Q: What does DFT (r2SCAN) give for amorphous W0.76P0.24 (remark: a learned potential made the glass)?
A: The Kubo-Greenwood resistivity at 300 K is 176 micro-ohm cm.